DFT results

Ti$_{2}$NbRh$_{2}$Al$_{5}$ (P4/mbm) | DFT-r2SCAN | cell volume V: 312.8 Å³ | number of atoms in the cell: 20 | volume per atom: 15.64 Å³
SnMoO$_{5}$ (P$\bar{1}$) | r2SCAN+rVV10 | unit-cell volume: 847.7 Å³ | number of atoms in the cell: 70
Sc6SiGeC2 (Fm-3m) | HSE03 | unit-cell volume: 691.4 Å³ | number of atoms in the cell: 40
BaSrMgS2I2 (I4mm) | DFT-PBEsol | cell volume V: 415.0 Å³ | number of atoms in the cell: 14
CsRb$_{3}$Te$_{2}$ (P$\bar{4}$m2) | DFT (LDA) | unit-cell volume: 292.7 Å³ | number of formula units Z: 1
ZnYPd$_{2}$ (P4/mmm) | DFT-HSE06 | cell volume: 71.59 Å³ | number of formula units Z: 1
Tb$_{2}$Mn$_{3}$Si$_{5}$ (P4/mnc) | DFT-r2SCAN | cell volume V: 623.6 Å³ | number of formula units Z: 4
ilmenite-type ZnMnO$_{3}$ | r2SCAN+U | volume of the unit cell (hexagonal axes, 30 atoms): 293.1 Å³
BaMgIn$_{2}$ (R$\bar{3}$m) | DFT-r2SCAN | cell volume V (hexagonal axes, Z = 3): 394.6 Å³ | volume per atom: 32.88 Å³
Zn$_{3}$In$_{2}$S$_{6}$ (P3m1) | B3LYP | volume of the conventional unit cell (11 atoms): 251.7 Å³
CsNa$_{4}$LiBi$_{2}$ (P3m1) | DFT-HSE06 | volume of the unit cell: 285.6 Å³ | number of atoms in the cell: 8
Cd$_{2}$Zn$_{4}$S$_{2}$TeSe$_{3}$ (Cm) | DFT-PBEsol | unit-cell volume: 574.9 Å³ | number of formula units Z: 2